Simulation summary

compound & symmetry & theory & result & experiment \\
\hline
PdCa3 & Pnma, #62 & r2SCAN meta-GGA & crystal density 2.99 g/cm^3; formation energy with respect to competing phases 0 meV per atom; cohesive energy (E_coh) 3.01 eV atom⁻¹; DOS at E_F 0.59 per eV per atom & - \\
Mn4BeS5 & P3m1, #156 & r2SCAN meta-GGA & crystal density 3.25 g/cm^3; formation energy with respect to competing phases 58 meV per atom; cohesive energy (E_coh) 4.23 eV atom⁻¹ & - \\
ZnHfN2 & Pna21 & r2SCAN meta-GGA & crystal density 8.44 g/cm^3; formation energy with respect to competing phases 56 meV per atom; cohesive energy (E_coh) 5.47 eV atom⁻¹ & - \\
Zr4SmSr3F25 & Cm, #8 & PBE0 & crystal density 3.11 g/cm^3; formation energy with respect to competing phases 14 meV per atom & - \\
HoKS2 & I4/mcm, #140 & r2SCAN+rVV10 & crystal density 4.26 g/cm^3 & - \\
LaAcAg2Sb4 & Cm & r2SCAN+rVV10 & crystal density 8.11 g/cm^3; formation energy with respect to competing phases 9 meV per atom; cohesive energy (E_coh) 4.04 eV atom⁻¹; DOS at E_F 0.21 per eV per atom & - \\
Ni2Fe3Th & P6/mmm, #191 & r2SCAN meta-GGA & crystal density 9.63 g/cm^3; formation energy with respect to competing phases 90 meV per atom; cohesive energy (E_coh) 4.99 eV atom⁻¹; DOS at E_F 0.83 per eV per atom & - \\
AlU2C2 & R-3m, #166 & r2SCAN meta-GGA & crystal density 12.15 g/cm^3; cohesive energy (E_coh) 6.22 eV atom⁻¹; DOS at E_F 0.765 per eV per atom & - \\
RuWB4 & P-6m2, #187 & DFT (PBE) & crystal density 9.79 g/cm^3; formation energy with respect to competing phases 4 meV per atom; cohesive energy (E_coh) 7.00 eV atom⁻¹; DOS at E_F 0.35 per eV per atom & - \\
NiLi3OF3 & P4/mmm, #123 & r2SCAN+U & crystal density 3.74 g/cm^3; formation energy with respect to competing phases 55 meV per atom & - \\
Ca2PBr & R-3m & r2SCAN+rVV10 & crystal density 2.97 g/cm^3; formation energy with respect to competing phases -39 meV per atom; cohesive energy (E_coh) 4.17 eV atom⁻¹ & - \\
Ag3Yb3Ge2As & P-62m, #189 & r2SCAN meta-GGA & crystal density 9.46 g/cm^3; cohesive energy (E_coh) 3.48 eV atom⁻¹; DOS at E_F 1.695 per eV per atom & - \\
CoCs2Cl6 & Fm-3m, #225 & r2SCAN+U & crystal density 3.32 g/cm^3; formation energy with respect to competing phases 120 meV per atom; DOS at E_F 1.00 per eV per atom & - \\
Zr5Sb3S & P63/mcm & r2SCAN meta-GGA & crystal density 7.50 g/cm^3; cohesive energy (E_coh) 5.40 eV atom⁻¹; DOS at E_F 0.51 per eV per atom & - \\
RhLa4LiSi4 & P21/m, #11 & DFT (PBE) & crystal density 5.55 g/cm^3; formation energy with respect to competing phases 38 meV per atom; cohesive energy (E_coh) 4.97 eV atom⁻¹; DOS at E_F 0.61 per eV per atom & - \\
antifluorite K2PtCl6 & Fm-3m & r2SCAN+rVV10 & crystal density 3.58 g/cm^3; formation energy with respect to competing phases -145 meV per atom; cohesive energy (E_coh) 3.28 eV atom⁻¹ & density 3.5 g/cm³ (cubic, 298 K) \\